| Formula | Symmetry | Functional | Interband contribution to ε2 at 0.5 eV | Interband contribution to ε2 at 0.75 eV | Interband contribution to ε2 at 1 eV | Interband contribution to ε2 at 1.25 eV | Interband contribution to ε2 at 1.5 eV | Interband contribution to ε2 at 2 eV |
|---|---|---|---|---|---|---|---|---|
| Zn5Ni2Y4 | No. 10 | DFT-r2SCAN | 102 | 50 | 32 | 26 | 22 | 15 |